Rb$_2$PtUO$_6$ (#225) by r²SCAN shifted to the HSE06 gap => direct absorption onset at α = 10 μm⁻¹ 3.38 eV, direct optical absorption coefficient α at λ = 589 nm 0.00 per μm, ideal solar cell efficiency for a 0.5 μm thick absorber with direct absorption only 3.8 %
MnTiF6 (Fm-3m) by r²SCAN+U shifted to the HSE06 gap => direct absorption onset at α = 10 μm⁻¹ 5.15 eV, direct optical absorption coefficient α at λ = 589 nm 0.00 per μm, ideal solar cell efficiency for a 0.5 μm thick absorber with direct absorption only 0.0 %
Fr2TlYCl6 (Fm-3m) by r²SCAN+rVV10 shifted to the HSE06 gap => direct absorption onset at α = 10 μm⁻¹ 5.96 eV, direct optical absorption coefficient α at λ = 589 nm 0.00 per μm, ideal solar cell efficiency for a 0.5 μm thick absorber with direct absorption only 0.0 %
Cs$_2$LaGaCl$_6$ (#225) by r²SCAN+rVV10 shifted to the HSE06 gap => direct absorption onset at α = 10 μm⁻¹ 4.46 eV, direct optical absorption coefficient α at λ = 589 nm 0.00 per μm, ideal solar cell efficiency for a 0.5 μm thick absorber with direct absorption only 0.0 %
Rb$_2$FeSnCl$_6$ (#71) by r²SCAN+U+rVV10 shifted to the HSE06 gap => direct absorption onset at α = 10 μm⁻¹ 3.71 eV, direct optical absorption coefficient α at λ = 589 nm 0.00 per μm, ideal solar cell efficiency for a 0.5 μm thick absorber with direct absorption only 2.1 %
Cs2SeI2Br4 (I4/mmm) by r²SCAN+rVV10 shifted to the HSE06 gap => direct absorption onset at α = 10 μm⁻¹ 0.95 eV, ideal solar cell efficiency for a 0.5 μm thick absorber with direct absorption only 30.7 %
Ba$_2$LuNpO$_6$ (#225) by r²SCAN shifted to the HSE06 gap => direct absorption onset at α = 10 μm⁻¹ 5.28 eV, direct optical absorption coefficient α at λ = 589 nm 0.00 per μm, ideal solar cell efficiency for a 0.5 μm thick absorber with direct absorption only 1.2 %
K$_4$CuZn$_3$F$_{12}$ (#229) by r²SCAN shifted to the HSE06 gap => direct absorption onset at α = 10 μm⁻¹ 6.54 eV, direct optical absorption coefficient α at λ = 589 nm 0.00 per μm, ideal solar cell efficiency for a 0.5 μm thick absorber with direct absorption only 0.0 %